DFT results

With r²SCAN+rVV10, we obtain for Th3SbAs3 [P-4, tetragonal] a magnetic moment of 0.00 μB per formula unit.
With r²SCAN+U, we obtain for hexagonal LiMnBO3 a net moment of 0.00 μB/formula unit.
Calculations on K2NaLi2Bi4 [I4/mmm, tetragonal] with r²SCAN+rVV10 yield a magnetic moment of 0.00 μB per formula unit.
With r2SCAN, we obtain for RbCaH3 [Pm-3m, cubic] a magnetic moment of 0.00 μB per formula unit.
With r2SCAN, we obtain for ScTi3N4 [I4/mmm] a net moment per formula unit of 0.00 μB.
With r2SCAN, we obtain for beta1-Cu3Al [Fm-3m] a total magnetic moment of 0.00 μB per formula unit.
With AM05, we obtain for CrMnPt4Al2 [P4mm] a total magnetization of 0.00 μB per formula unit.
Calculations on Co4Cr16O39 [Pmm2, orthorhombic] with r²SCAN+U (remark: the magnetic order is undecided) yield a magnetic moment of 28.00 μB per formula unit.
With PBEsol, we obtain for Fe2CuAl3 [P4/mmm, tetragonal] a magnetic moment of 0.09 μB per formula unit.
With r²SCAN+rVV10, we obtain for Y2CuTe3I [P3m1] a total spin moment of 0.00 μB per formula unit.
Calculations on GdTe2 [P4/nmm, tetragonal] with HISS (remark: other calculations of this phase find no net moment) yield a magnetic moment per formula unit of 7.00 μB.
Calculations on Sc3GaO4 [R3, rhombohedral] with r2SCAN yield a net magnetic moment of 0.10 μB per formula unit.